DFT results

With r2SCAN+rVV10, we obtain for N4 Zr3 in #220 a cell volume of 441.1 Å³ and a number of atoms in the cell of 28. With optB88-vdW, we obtain for Hg3 Se4 Te2 Zn3 in #8 a cell volume of 702.5 Å³, a number of formula units Z of 2 and a volume per atom of 29.27 Å³. Calculations on O4 Ta1 Ti1 in #14 with DFT (PBEsol) yield a cell volume of 264.4 Å³ and a number of formula units Z of 4. With PET-OMAD-S (machine-learned potential), we obtain for Au2Pd3Sn2 in C2/m a cell volume (Z = 2) of 239.1 Å³.